Compound & Symmetry & Method & (ρλ)_avg over directions [10⁻¹⁶ Ω m²] & in-plane ρ_0 × λ (⊥ c) [10⁻¹⁶ Ω m²] & ρλ along the c-axis [10⁻¹⁶ Ω m²] & Poisson's ratio (Voigt–Reuss–Hill average) & Longitudinal wave velocity of the polycrystalline aggregate [km/s] & Polycrystalline transverse sound velocity [km/s] & lab value \\
\hline
In & I4/mmm & DFT (PBEsol) & 6.862 & 6.688 & 7.240 & 0.451 & 2.604 & 0.780 & Poisson's ratio 0.455 (A6 (tetragonal)), longitudinal speed of sound 2.46 km/s (298 K), transverse speed of sound 710 m/s (A6 (tetragonal)) \\